Simulation summary

Task: estimate the GGA-PBEsol result for Ge2Pd3RuSi2 (P4mm, No. 99) (under biaxial strain of +1.5% in the (001) plane).
Answer: average volume per atom 15 Å^3/atom